{"formula": "Fe₆GaTl", "sg": "P4/mmm", "case": "biaxial ε∥ = +0.75%, (001) plane", "xc": "LDA", "total magnetic moment per atom [μ_B/atom]": 1.70}
{"formula": "alpha-quartz-type GaAsO₄", "sg": "P3₁21", "xc": "PBE+D3", "ΔEf [eV/atom]": -1.49, "experiment": "formation enthalpy -240.6 kcal/mol (298 K)"}
{"formula": "ScMgZr", "sg": "P4/nmm", "xc": "r²SCAN", "magnitude of the Mg quadrupole coupling constant [MHz]": 0.209, "maximum magnesium nuclear quadrupole resonance (NQR) frequency [MHz]": 0.063, "electric field gradient (EFG) Vzz at zirconium nuclei [×10²¹ V/m²]": 1.47, "zirconium electric field gradient (EFG) asymmetry parameter": 0.00, "magnitude of the Zr quadrupole coupling constant [MHz]": 6.27, "maximum zirconium nuclear quadrupole resonance (NQR) frequency [MHz]": 1.88}
{"formula": "C₁₄H₉ClF₂O₂S", "sg": "P1̄", "xc": "r²SCAN+rVV10 shifted to the HSE06 gap", "n∞": 1.76, "electronic dielectric constant": 3.11, "589 nm refractive index": 1.81, "zero-frequency electronic birefringence Δn(0)": 0.272, "birefringence (λ = 589 nm)": 0.309, "Abbe number": 23}
{"formula": "CaPb₂O₂Cl₂", "sg": "C2/m", "xc": "optB86b-vdW", "atomic volume [Å³ per atom]": 22.6}
{"formula": "Ti₂OF₅", "sg": "P3₂21", "xc": "HSE06", "theoretical band gap Eg [eV]": 1.33}
{"formula": "ScPd₆Tl", "sg": "P4/mmm", "xc": "r²SCAN", "free-carrier plasma energy without interband screening [eV]": 3.90, "minimum principal-axis bare plasma energy ħω_p,min [eV]": 3.84, "plasmonic figure of merit −ε′/ε″ at 633 nm": 0.04, "fraction of incident sunlight absorbed by an opaque specimen [%]": 41, "visible light transmittance of a 10 nm film [%]": 18, "width of the hyperbolic frequency range [eV]": 0.00}
{"formula": "Ba2Zn2GeSn", "sg": "P-6m2", "xc": "PBEsol", "elastic constant C33 [GPa]": 59.90, "elastic constant C44 [GPa]": 27.43, "free-carrier plasma energy averaged over all directions [eV]": 2.116, "bare in-plane plasma frequency ωp,ab [eV]": 2.476, "⟨ρλ⟩ (orientational average) [10⁻¹⁶ Ω m²]": 52.46, "basal-plane resistivity scaling figure of merit (ρ0λ) [10⁻¹⁶ Ω m²]": 40.19}